Computed values

PBE predicts that monoclinic Hf3Si3N8 (Pm, monoclinic) has a unit cell volume of 190.4 Å³ and a number of formula units Z of 1.
r2SCAN+rVV10 predicts that rhombohedral W2S5 (R-3m, rhombohedral) has a conventional cell volume (hexagonal axes) of 391.6 Å³ and a number of atoms in the cell of 21.
PET-OMat-S (machine-learned potential) predicts that rock-salt ZrN (Fm-3m) has a unit cell volume (Z = 4) of 97.08 Å³ and a volume per atom of 12.14 Å³.
SevenNet-l3i5 (machine-learned potential) gives tetragonal GdCuMnGe2 (I-4m2, tetragonal) a cell volume V of 175.4 Å³ and a number of formula units Z of 2.
PBEsol gives cubic Zn6In2N (Fm-3m, cubic) a conventional cell volume (Z = 4) of 556.0 Å³ and a volume per atom of 15.45 Å³.
PBEsol gives rhombohedral InAlO3 (R32, rhombohedral) a volume of the conventional unit cell (hexagonal axes, Z = 6) of 317.7 Å³.
PBEsol gives hcp Ni (P63/mmc) a cell volume (2 atoms) of 20.82 Å³ and a volume per atom of 10.41 Å³.
MACE-MPA-0 (machine-learned potential) predicts that orthorhombic Ag2Ga2TeSe3 (Fmm2, orthorhombic) has a unit cell volume of 868.2 Å³ and a number of formula units Z of 4.
r²SCAN predicts that cubic YSc3S6 (Ia-3, cubic) has a volume of the conventional unit cell (Z = 8) of 1798 Å³.
HSE06 gives tetragonal HfSc3In4 (I4/mmm, tetragonal) a volume of the conventional unit cell (Z = 2) of 353.0 Å³.
HSE06+D3 gives BaCu2Se2 (Pnma) a volume of the unit cell of 412.0 Å³, a number of formula units Z of 4 and a volume per atom of 20.60 Å³.
rev-vdW-DF2 predicts that ZrTiS4 (P2/m) has a unit cell volume of 123.4 Å³ and a number of formula units Z of 1.
r²SCAN gives Ta3C2 (Immm) a volume of the conventional unit cell (10 atoms) of 128.6 Å³ and a volume per atom of 12.86 Å³.
vdW-DF2 predicts that orthorhombic Ba2PtZnSb2 (Amm2, orthorhombic) has a volume of the conventional unit cell of 410.8 Å³, a number of formula units Z of 2 and a volume per atom of 34.24 Å³.
r2SCAN+rVV10 gives orthorhombic Ca3GeSe4 (Pmm2, orthorhombic) a volume of the conventional unit cell (8 atoms) of 201.8 Å³.
PBEsol predicts that BSb (R-3m) has a unit cell volume (hexagonal axes) of 218.5 Å³ and a number of atoms in the cell of 12.
r²SCAN gives hexagonal HfBeB (P63/mmc, hexagonal) a unit-cell volume of 67.38 Å³, a number of atoms in the cell of 6 and a volume per atom of 11.23 Å³.
SCAN+rVV10 gives hexagonal BaIn2P2 (P63/mmc, hexagonal) a unit cell volume of 276.3 Å³, a number of formula units Z of 2 and a volume per atom of 27.63 Å³.
PBEsol predicts that Pt2InGa3 (Pn-3m) has a conventional cell volume of 221.7 Å³ and a number of formula units Z of 2.
PBEsol gives β-cristobalite SiO2 (I-42d, tetragonal) a conventional cell volume of 184.0 Å³, a number of atoms in the cell of 12 and a volume per atom of 15.33 Å³.
AM05 predicts that monoclinic NaPbH (P21/m, monoclinic) has a cell volume V of 137.2 Å³ and a number of atoms in the cell of 6.
r²SCAN gives InAlSb2 (P-4m2) a unit cell volume of 128.9 Å³ and a number of formula units Z of 1.
PBEsol gives monoclinic Rb2TlInBr4 (P2/m, monoclinic) a conventional cell volume (8 atoms) of 300.0 Å³.
r²SCAN gives Hf2Zr2Co2In5 (Pbam) a cell volume (22 atoms) of 436.0 Å³.